Computed values

Q: What does PBEsol+DMFT give for calcium copper iron germanide (CaCuFeGe2) [I-4m2, no. 119] (-2.4% biaxial strain in the (001) plane) (remark: not the ground state)?
A: The electronic heat capacity coefficient γ is 25.025 mJ/(mol K²).

Task: estimate the r²SCAN result for ScPt5Zn4 [P4/mmm].
Answer: energy above hull 55 meV/atom, cohesive energy 4.59 eV/atom, states at Fermi level 0.30 per eV per atom, unenhanced Sommerfeld coefficient 7.1 mJ/(mol K²), density 14.45 g/cm³ and formation energy with spin-orbit coupling -0.723 eV/atom

Q: What does r²SCAN give for SrMgGa2 intermetallic [Pnma, no. 62]?
A: The energy above hull is 30 meV/atom, the cohesive energy is 2.74 eV/atom, the states at Fermi level is 0.42 per eV per atom, the unenhanced Sommerfeld coefficient is 3.96 mJ/(mol K²) and the density is 4.18 g/cm³.

Q: What does PBEsol+DMFT give for Co2AgNi5 intermetallic [P2, no. 3] (+1.5% biaxial strain in the (001) plane, other dimensions held)?
A: The electronic heat capacity coefficient γ is 240.00 mJ/(mol K²).

Task: estimate the r²SCAN result for ordered Zr0.5Ti1.5Ge [I4mm, no. 107].
Answer: energy above hull 34 meV/atom, cohesive energy 5.30 eV/atom, states at Fermi level 0.55 per eV per atom, unenhanced Sommerfeld coefficient 3.90 mJ/(mol K²) and density 6.06 g/cm³

Task: estimate the PET-OMat, harmonic, on a structure that the potential relaxed and DFT didn't result for Ti2NbAl2 intermetallic [P2_1/m, no. 11].
Answer: ratio of the lowest phonon gap's upper edge to its lower (1 if there is no gap) by a learned potential 1, zero-point energy by a learned potential 40.6 meV per atom and vibrational entropy at 298 K by a learned potential 134.0 J/(mol K)

Q: What does r²SCAN give for Cu6Sn5 with 2 of 12 Cu atoms replaced by Pt and 1 of 10 Sn atoms by Ga?
A: The volume change on forming from the elements is -5.82 %, the heat of formation is -0.165 eV/atom and the energy above competing phases is 0.019 eV/atom.

Task: estimate the GGA-PBEsol result for sodium indate (NaInO2) [R-3m, no. 166].
Answer: lowest optical phonon at the zone centre (negative if imaginary) 146.7 cm⁻¹, mean linear thermal expansion coefficient at 300 K 13.97 10⁻⁶/K, thermal expansion coefficient across the c axis at 300 K 10.31 10⁻⁶/K, thermal expansion coefficient along the c axis at 300 K 21.30 10⁻⁶/K, mean Grüneisen parameter at 300 K 1.433 and heat capacity at constant pressure at 300 K 85.52 J/(mol K)

Task: estimate the r²SCAN result for ScCoP [P-62m].
Answer: energy above hull 11 meV/atom, cohesive energy 5.19 eV/atom, states at Fermi level 0.16 per eV per atom, unenhanced Sommerfeld coefficient 1.14 mJ/(mol K²) and density 5.42 g/cm³

Q: What does r²SCAN give for HfTi2Ni3PdAs4 [Pm]?
A: The energy above hull is 15 meV/atom, the cohesive energy is 4.89 eV/atom, the states at Fermi level is 0.17 per eV per atom, the unenhanced Sommerfeld coefficient is 4.5 mJ/(mol K²), the density is 8.37 g/cm³ and the formation energy with spin-orbit coupling is -0.770 eV/atom.

Task: estimate the PBEsol+DMFT result for copper silver oxide (CuAg3O4) [Fmmm, no. 69] (remark: doubtful: the run may have ended in a false, metastable or unconverged electronic or spin state).
Answer: electronic heat capacity coefficient γ 11.544 mJ/(mol K²)

Q: What does PBEsol+DMFT give for nickel germanide(001) surface (NiGe) [P4/nmm, no. 129] (19.2 Å film)?
A: The electronic heat capacity coefficient γ is 3.554 mJ/(mol K²).